Formula  Space group  Method  Result
SnMnAc2S6  P21/c  r2SCAN + spin-orbit coupling  magnetocrystalline anisotropy K 0.040 MJ/m³; magnetocrystalline anisotropy (MCA) 0.059 meV per magnetic atom
Zn3GeTe2F6  C2  HSE  ion-clamped dielectric constant 4.28; refractive index (RI) 2.07; birefringence magnitude 0.239; sub-bandgap reflectance 0.121; electronic polarizability volume 25.5 Å³ per formula unit